DFT results

Task: estimate the r²SCAN+U+rVV10 result for NaTl3V2Cl9 (#12).
Answer: conventional cell volume 739.8 Å³ and number of atoms in the cell 30

Task: estimate the r²SCAN result for Nb3AsP2 (#43).
Answer: unit cell volume (Z = 8) 790.6 Å³ and volume per atom 16.47 Å³

Q: What does r²SCAN+rVV10 give for tetragonal BaFe2As2 (I4/mmm)?
A: The volume of the unit cell (10 atoms) is 191.9 Å³.

Task: estimate the r²SCAN+U result for NiMn2V3(PO4)6 (R3).
Answer: unit cell volume (hexagonal axes, Z = 3) 1302 Å³

Task: estimate the GGA-PBEsol result for Hf2Nb2CN3 (Cmmm).
Answer: cell volume V (Z = 2) 178.6 Å³

Q: What does r²SCAN give for Lu2S2Se (#71)?
A: The cell volume is 256.2 Å³ and the number of atoms in the cell is 10.

Task: estimate the DFT-LDA result for alpha-quartz silica.
Answer: conventional cell volume 110.6 Å³, number of atoms in the cell 9 and volume per atom 12.29 Å³

Task: estimate the DFT-LDA result for Pb5S4Te (#12).
Answer: unit cell volume 518.0 Å³, number of formula units Z 2 and volume per atom 25.90 Å³

Task: estimate the GGA-PBEsol result for Ni3Cu3Sn2 (Pm).
Answer: unit cell volume (Z = 1) 104.2 Å³

Task: estimate the MS0 result for BaCaOsO6 (P3).
Answer: unit cell volume 120.7 Å³, number of atoms in the cell 9 and volume per atom 13.41 Å³

Task: estimate the r²SCAN result for Pd5Cu6Au (#71).
Answer: unit-cell volume (24 atoms) 321.8 Å³ and volume per atom 13.41 Å³

Task: estimate the HSE result for YGa (#63).
Answer: cell volume (Z = 4) 192.8 Å³

Task: estimate the GGA-PBEsol result for ordered Ge0.4Si0.6 (#166).
Answer: unit-cell volume (hexagonal axes) 630.5 Å³ and number of atoms in the cell 30

Q: What does r²SCAN+rVV10 give for CsZr8W44Bi8 (#123)?
A: The unit cell volume is 1241 Å³ and the number of formula units Z is 1.

Q: What does SevenNet-l3i5 (machine-learned potential) give for Pt8Sn (#139)?
A: The conventional cell volume (18 atoms) is 292.5 Å³ and the volume per atom is 16.25 Å³.

Task: estimate the GGA-PBEsol result for In5Sn (#155).
Answer: unit cell volume (hexagonal axes, 18 atoms) 464.9 Å³

Task: estimate the AM05 result for ordered Ga0.5Al0.5Sb (#115).
Answer: unit cell volume (4 atoms) 115.8 Å³

Task: estimate the r²SCAN result for Ga2BiPO8 (#65).
Answer: volume of the conventional unit cell 241.0 Å³ and number of atoms in the cell 24

Task: estimate the PBE+D3(BJ) result for BaSnNCl (#160).
Answer: unit cell volume (hexagonal axes, Z = 3) 299.4 Å³

Q: What does rigid-ion Morse (force field) give for BaSrSnTiO6 (#47)?
A: The cell volume V (Z = 1) is 130.8 Å³.

Q: What does r²SCAN give for TiNb5 (#12)?
A: The volume of the unit cell is 214.3 Å³ and the number of formula units Z is 2.

Q: What does r²SCAN give for Ca2SeS2 (#12)?
A: The volume of the conventional unit cell is 239.1 Å³ and the number of atoms in the cell is 10.

Q: What does GGA-PBE give for HoPt3 (Pm-3m)?
A: The unit cell volume is 69.32 Å³ and the number of formula units Z is 1.

Task: estimate the r²SCAN+D4 result for C4H8N2O2S (P-1).
Answer: unit-cell volume (34 atoms) 318.3 Å³

Task: estimate the GGA-PBEsol result for ordered Hf0.5Zr0.5O2 (#11).
Answer: unit cell volume (12 atoms) 131.9 Å³

Q: What does GGA-PBE give for CaSi4 (#69)?
A: The cell volume V is 374.7 Å³ and the number of atoms in the cell is 20.

Q: What does GGA-PBEsol give for TaNb6Mo2 (#12)?
A: The cell volume V is 305.5 Å³ and the number of atoms in the cell is 18.

Q: What does r²SCAN+rVV10 give for TlCu3Se2 (#12)?
A: The unit cell volume (24 atoms) is 459.8 Å³.

Q: What does optB88-vdW give for Ag2CrBr6 (#148)?
A: The unit-cell volume (hexagonal axes, 27 atoms) is 719.4 Å³.

Q: What does vdW-DF-cx give for NiAu3In8 (#221)?
A: The unit-cell volume is 270.9 Å³, the number of formula units Z is 1 and the volume per atom is 22.58 Å³.

Task: estimate the DFT-LDA result for Ga2AlAs3 (#44).
Answer: conventional cell volume (Z = 2) 270.5 Å³

Task: estimate the PET-MAD-S 1.6+D3(BJ) (machine-learned potential) result for ordered CaI1.25Cl0.75 (#8).
Answer: cell volume V (24 atoms) 861.1 Å³